Calculations on Y$_{3}$SbS [Cmcm] with r2SCAN+rVV10 yield an electric field gradient V$_{zz}$ at Sb of -10.3 ×10²¹ V/m², a Sb quadrupolar coupling constant C$_{Q}$ (absolute value) of 135 MHz and a highest pure quadrupole resonance frequency of antimony of 39.7 MHz.